Simulation summary

Q: What does r2SCAN+rVV10 give for monoclinic I1 N1 Rb1 (space group P21/c)?
A: The ΔE_hull is 49 meV atom⁻¹, the cohesive energy (E_coh) is 3.47 eV per atom, the volumetric mass density is 2.78 g/cm3 and the DFT+SOC formation energy is -1.098 eV per atom.

Task: estimate the r2SCAN result for cubic Lu1 O6 Ra2 Ta1 (space group Fm-3m).
Answer: ΔE_hull 0.0 meV atom⁻¹, cohesive energy (E_coh) 6.64 eV per atom, volumetric mass density 9.88 g/cm3 and DFT+SOC formation energy -3.410 eV per atom

Task: estimate the r2SCAN+rVV10 result for tetragonal Ag2 As1 Rb1 S4 (space group I-42m).
Answer: ΔE_hull 0.0 meV atom⁻¹, cohesive energy (E_coh) 3.28 eV per atom and volumetric mass density 4.40 g/cm3

Q: What does r2SCAN+rVV10 give for orthorhombic Ga2 S1 Se2 (space group Imm2)?
A: The ΔE_hull is 7 meV atom⁻¹, the cohesive energy (E_coh) is 3.64 eV per atom and the volumetric mass density is 4.62 g/cm3.

Q: What does r2SCAN+rVV10 give for monoclinic Br4 Cu1 Hg1 Tl1 (space group P21/m)?
A: The ΔE_hull is 37 meV atom⁻¹, the cohesive energy (E_coh) is 2.46 eV per atom, the volumetric mass density is 6.64 g/cm3 and the DFT+SOC formation energy is -0.555 eV per atom.

Task: estimate the r2SCAN result for monoclinic In1 Ir1 Se3 (space group C2/m).
Answer: ΔE_hull 39 meV atom⁻¹, cohesive energy (E_coh) 3.92 eV per atom, volumetric mass density 7.79 g/cm3 and DFT+SOC formation energy -0.493 eV per atom

Task: estimate the r2SCAN+rVV10 result for trigonal Ag1 Br6 Na1 Os1 (space group P-31c).
Answer: ΔE_hull 45 meV atom⁻¹, cohesive energy (E_coh) 2.99 eV per atom and volumetric mass density 5.50 g/cm3

Q: What does r2SCAN give for tetragonal La2 Mg1 S4 (space group I-42d)?
A: The ΔE_hull is 99 meV atom⁻¹, the cohesive energy (E_coh) is 5.23 eV per atom and the volumetric mass density is 4.41 g/cm3.

Q: What does r2SCAN give for CaLuAgS3 (space group C2/m)?
A: The ΔE_hull is 43 meV atom⁻¹, the cohesive energy (E_coh) is 4.81 eV per atom and the volumetric mass density is 5.40 g/cm3.

Q: What does r2SCAN+rVV10 give for Ba3MnNpS6 (space group R-3c)?
A: The ΔE_hull is 0.0 meV atom⁻¹, the cohesive energy (E_coh) is 5.15 eV per atom, the volumetric mass density is 5.24 g/cm3 and the DFT+SOC formation energy is -2.102 eV per atom.

Q: What does r2SCAN+U give for monoclinic Ag1 Br6 Ce1 Rb2 (space group P21/c)?
A: The ΔE_hull is 23 meV atom⁻¹ and the volumetric mass density is 4.21 g/cm3.

Task: estimate the r2SCAN+U result for monoclinic Fe1 Na3 O3 (space group Cc).
Answer: ΔE_hull 7 meV atom⁻¹ and volumetric mass density 3.00 g/cm3

Q: What does r2SCAN give for triclinic Cu1 Lu2 O14 S2 Te2 (space group P-1)?
A: The ΔE_hull is 0.0 meV atom⁻¹, the cohesive energy (E_coh) is 4.95 eV per atom, the volumetric mass density is 5.38 g/cm3 and the DFT+SOC formation energy is -1.954 eV per atom.

Task: estimate the r2SCAN+rVV10 result for monoclinic C20 F8 I2 O2 (space group P21/c).
Answer: ΔE_hull 345 meV atom⁻¹, cohesive energy (E_coh) 5.73 eV per atom, volumetric mass density 2.78 g/cm3 and DFT+SOC formation energy -0.420 eV per atom

Q: What does r2SCAN+rVV10 give for monoclinic Ca1 Cl4 Cu1 Rb1 (space group P21/m)?
A: The ΔE_hull is 38 meV atom⁻¹, the cohesive energy (E_coh) is 3.81 eV per atom and the volumetric mass density is 3.10 g/cm3.

Q: What does r2SCAN give for rhombohedral In2 O6 Zn3 (space group R3m)?
A: The ΔE_hull is 84 meV atom⁻¹, the cohesive energy (E_coh) is 4.04 eV per atom and the volumetric mass density is 6.19 g/cm3.

Task: estimate the r2SCAN+rVV10 result for trigonal Cl6 Cs1 Ho1 Mg1 (space group P312) (remark: 4f levels left out).
Answer: ΔE_hull 39 meV atom⁻¹ and volumetric mass density 3.01 g/cm3

Task: estimate the r2SCAN result for rhombohedral O3 Pd2 Rb1 (space group R-3m).
Answer: ΔE_hull 0.0 meV atom⁻¹, cohesive energy (E_coh) 3.82 eV per atom and volumetric mass density 5.46 g/cm3

Task: estimate the r2SCAN result for monoclinic C1 Cl1 N2 Pm1 (space group P21/m) (remark: 4f levels left out).
Answer: ΔE_hull 0.0 meV atom⁻¹ and volumetric mass density 4.85 g/cm3

Q: What does r2SCAN+rVV10 give for monoclinic C14H14Br4Hg2S2 (space group C2/c)?
A: The ΔE_hull is 111 meV atom⁻¹, the cohesive energy (E_coh) is 4.39 eV per atom, the volumetric mass density is 3.36 g/cm3 and the DFT+SOC formation energy is -0.104 eV per atom.

Task: estimate the r2SCAN result for orthorhombic Br1 O4 Y3 (space group Cmcm).
Answer: ΔE_hull 0.0 meV atom⁻¹, cohesive energy (E_coh) 6.76 eV per atom and volumetric mass density 4.93 g/cm3

Q: What does r2SCAN+rVV10 give for CsRbPdCl4 (space group Pmmm)?
A: The ΔE_hull is 9 meV atom⁻¹, the cohesive energy (E_coh) is 3.29 eV per atom and the volumetric mass density is 3.29 g/cm3.

In the lab, SrO2 (tetragonal, I4/mmm) shows a density of 4.71 g/cm³ (X-ray density).
Task: estimate the r2SCAN result for monoclinic strontium peroxide (space group C2/c).
Answer: ΔE_hull 6 meV atom⁻¹, cohesive energy (E_coh) 4.58 eV per atom and volumetric mass density 4.42 g/cm3

In experiments on RbH2AsO4 (I-42d), the density is 3.28 g/cm³ (single crystal).
Task: estimate the r2SCAN result for ferroelectric RbH2AsO4.
Answer: ΔE_hull 0.0 meV atom⁻¹, cohesive energy (E_coh) 3.92 eV per atom and volumetric mass density 3.28 g/cm3

Task: estimate the r2SCAN+rVV10 result for orthorhombic Cs2 Mn1 S4 Ti1 (space group Fddd).
Answer: ΔE_hull 10 meV atom⁻¹, cohesive energy (E_coh) 4.29 eV per atom and volumetric mass density 3.35 g/cm3

Q: What does r2SCAN+rVV10 give for orthorhombic Ba1 Ge1 Hg1 S4 (space group Ama2)?
A: The ΔE_hull is 0.0 meV atom⁻¹, the cohesive energy (E_coh) is 3.81 eV per atom, the volumetric mass density is 4.83 g/cm3 and the DFT+SOC formation energy is -1.046 eV per atom.

Q: What does r2SCAN+U give for Na2CaCoO4 (space group I-4)?
A: The ΔE_hull is 95 meV atom⁻¹ and the volumetric mass density is 3.42 g/cm3.

Q: What does r2SCAN+rVV10 give for monoclinic C6H6Cl2N2OPd (space group P21/c)?
A: The ΔE_hull is 303 meV atom⁻¹, the cohesive energy (E_coh) is 4.63 eV per atom and the volumetric mass density is 2.34 g/cm3.

Q: What does r2SCAN give for cubic Ag1 Cs2 F6 Ga1 (space group Fm-3m)?
A: The ΔE_hull is 0.0 meV atom⁻¹, the cohesive energy (E_coh) is 3.93 eV per atom and the volumetric mass density is 5.44 g/cm3.

In the lab, LiFePO4 (Pnma) shows a density of 3.5 g/cm³.
Q: What does r2SCAN+U give for LiFePO4 (space group Pnma)?
A: The ΔE_hull is 0.0 meV atom⁻¹ and the volumetric mass density is 3.60 g/cm3.

Task: estimate the r2SCAN+rVV10 result for orthorhombic Mg4 S1 Se3 (space group Pmn21).
Answer: ΔE_hull 29 meV atom⁻¹, cohesive energy (E_coh) 3.81 eV per atom and volumetric mass density 3.03 g/cm3

Q: What does r2SCAN+rVV10 give for rhombohedral Br4 Cl3 Cs8 H1 (space group R-3m)?
A: The ΔE_hull is 45 meV atom⁻¹, the cohesive energy (E_coh) is 3.05 eV per atom and the volumetric mass density is 3.58 g/cm3.